Calculated properties

A15 V3Ga [Pm-3n] was studied in hybrid DFT (HSE06), where its spin magnetic moment of V equals 1.79 μ_B.